monoclinic Ca1 O12 Sr3 V4 in #10 was studied in r2SCAN+U, where its electric field gradient (EFG) V_zz at calcium nuclei equals 1.40 ×10²¹ V/m², its η of the EFG at Ca equals 0.86, its absolute value of the nuclear quadrupole coupling constant of calcium equals 1.38 MHz and its position of the highest-frequency peak in the calcium NQR spectrum equals 0.272 MHz. Within DFT (r2SCAN), orthorhombic La3 Pd2 Rh1 in #65 is found to have a σ_abs/V for a small spherical nanoparticle in water at λ = 400–700 nm of 17 μm²/μm³ and a σ_abs/V for a small spherical nanoparticle in water at λ = 700–1350 nm of 7.1 μm²/μm³. Electrons in the conduction band of hexagonal diamond Si was studied in HSE06 + spin-orbit coupling, where its absolute Seebeck coefficient S(T = 900 K) at doping level N = 1e+18 cm⁻³ equals -632 μV K⁻¹, its absolute Seebeck coefficient S(T = 900 K) at doping level N = 1e+19 cm⁻³ equals -476 μV K⁻¹, its absolute Seebeck coefficient S(T = 900 K) at doping level N = 1e+20 cm⁻³ equals -286 μV K⁻¹ and its absolute Seebeck coefficient S(T = 900 K) at doping level N = 1e+21 cm⁻³ equals -130 μV K⁻¹. orthorhombic Cu1 F6 K1 Rh1 in #74 was studied in r2SCAN shifted to the HSE06 gap, where its lowest photon energy with direct absorption coefficient α_dir ≥ 1 μm⁻¹ equals 3.81 eV, its calculated E_onset − E_g equals 0.34 eV, its lowest photon energy with direct absorption coefficient α_dir ≥ 10 μm⁻¹ equals 4.06 eV, its direct-transition absorption coefficient α(589 nm) equals 0.00 per μm and its limiting efficiency of a 0.5-micrometre-thick solar cell based on the direct absorption spectrum equals 0.4 %. monoclinic Cd1 Cu2 Ge1 S1 Se3 in #8 was studied in r2SCAN+rVV10, where its formation energy from the elements equals -0.43 eV per atom. hexagonal Cr1 La3 O6 S3 W1 in #176 (at 300 K) was studied in DFT (r2SCAN), where its lattice thermal conductivity κ_L in the a direction equals 2.6 W/m-K, its phonon thermal conductivity along b equals 2.6 W/m-K and its lattice thermal conductivity along the c axis equals 5.1 W/m-K. Within r2SCAN shifted to the HSE06 gap + spin-orbit coupling, rhombohedral Bi1 K1 Te2 in #166 is found to have a RI (long-wavelength limit) of 3.64, an optical dielectric constant of 13.3, a n at 589 nm of 3.94, a long-wavelength Δn of 0.691, a double refraction for 589 nm light of 0.126 and a lowest photon energy with direct absorption coefficient α_dir ≥ 1 μm⁻¹ of 1.03 eV. Within r2SCAN+rVV10, hexagonal At3 Mo1 in #193 is found to have a formation energy from the elements of -0.13 eV per atom.